Calculated properties

According to PBEsol, CrNb5O6 (P4/mmm) has a largest local moment of 1.59 μ_B, a magnetization of 0.00 T, an abs((N_↑ − N_↓)/(N_↑ + N_↓)) at E_F of 0.00 % and a ferromagnetic stabilization energy relative to the lowest competing magnetic order of -24 meV per magnetic atom.

According to r²SCAN+rVV10, Cs2AgHg2Br8 (C2/m) has a largest local moment of 0.25 μ_B, a magnetization of 0.00 T and a ferromagnetic stabilization energy relative to the lowest competing magnetic order of -47 meV per magnetic atom.

At the r²SCAN+U level, SrLa2Cu3O7 (Pbam) shows a largest local moment of 0.58 μ_B, a magnetization of 0.00 T and a ferromagnetic stabilization energy relative to the lowest competing magnetic order of -149 meV per magnetic atom.

At the PBEsol level, LuSe (P-6m2) (remark: the magnetic order is undecided) shows a largest local moment of 0.21 μ_B, a magnetization of 0.18 T, an abs((N_↑ − N_↓)/(N_↑ + N_↓)) at E_F of 6 % and a ferromagnetic stabilization energy relative to the lowest competing magnetic order of 2 meV per magnetic atom.